- C4 Ti3 Zr1 [Pmmm]: PET-OMat-S (machine-learned potential) volume of the unit cell 87.79 Å³, number of formula units Z 1
- L12 CuNi3: EAM (force field) volume of the unit cell 44.50 Å³, number of atoms in the cell 4
- Fe1 K1 O9 S2 [P2_1/m]: r2SCAN+U volume of the unit cell 367.4 Å³, number of atoms in the cell 26, volume per atom 14.13 Å³
- anti-Ruddlesden-Popper Ca4Sb2O [I4/mmm]: r2SCAN volume of the unit cell (Z = 2) 359.5 Å³, volume per atom 25.68 Å³